At the r2SCAN+rVV10 level, C₂₂H₂₈N₆O₈Zn (P1̄) shows a bulk elastic modulus of 24 GPa.